Computed values

Cu<sub>2</sub>LaSi<sub>2</sub>(103) slab (space group #139), top layer Cu, then Si by r2SCAN -> surface energy 1.24 J/m2